Calculated properties

Compound & Space group & Functional & Reflectance dip wavelength [nm] & dip reflectivity R_dip [%] \\
\hline
Mg8Au2In3 & Cmmm & r²SCAN & 490 & 62 \\
La2Ni4GaAs3 & P-4m2, tetragonal & r²SCAN & 670 & 39 \\
BaAuGa3 & I4mm & r²SCAN & 480 & 51 \\
Y2AgZn4Al3 & P-4m2, tetragonal & r²SCAN & 480 & 50 \\
Nb2ZnIn & P4/mmm & r²SCAN & 560 & 49 \\
Ru4Al3P & Pmmm & r²SCAN & 720 & 27 \\
Pr2Pd2Cd & P4/mbm, tetragonal & r²SCAN & 460 & 46 \\
PtSbSe & P2_13, cubic & r²SCAN & 720 & 34 \\